C26H32N10NiS2 (space group P-1, #2) | HSE | calculated band gap 4.95 eV
Rh2 Ti3 (space group P4/mmm, #123) | r²SCAN | mean Bader charge (Ti) 1.01 e | mean Bader charge (Rh) -1.51 e
K1 La1 O3 Pd1 (space group C2/m, #12), n-type conduction | r2SCAN+SOC (remark: The undoped crystal's own electrons and holes change the coefficient by 10 μV/K or more up to 10¹⁸ per cm³ at 600 K and up to 10¹⁹ at 900 K, and the second set's often at heavier doping and lower temperature too. Those values hang on the gap, and on giving electrons and holes the same relaxation time. r2SCAN usually makes a gap too narrow. HSE06 gives these bands a gap of 2.19 eV) | Seebeck coefficient at 300 K (doping 1e+18 per cm³) -569 μV/K | Seebeck coefficient at 300 K (doping 1e+19 per cm³) -372 μV/K | Seebeck coefficient at 300 K (doping 1e+20 per cm³) -179 μV/K | Seebeck coefficient at 300 K (doping 1e+21 per cm³) -49 μV/K
Al1 F5 V1 (space group Immm, #71) | r2SCAN+U | energy above hull 34 meV/atom | density 3.44 g/cm³
rhombohedral barium bismuthate (space group R-3, #148), (11-20) surface, 6.2 Å slab | vdW-DF2 | calculated smallest direct gap 1.320 eV
Li1 Mo1 O6 P1 (space group P21/c, #14) | r²SCAN | quadrupole coupling size (Mo) 4.85 MHz | highest NQR line (Mo) 1.29 MHz | field gradient Vzz (P) 1.70 ×10²¹ V/m² | field gradient's asymmetry (P) 0.79
cubic indium(III) nitride | r2SCAN+rVV10 | shear modulus 54 GPa | Young's modulus 143 GPa
Eu1 H4 Mg1 (space group Cmc21, #36) | r²SCAN | bulk modulus 43 GPa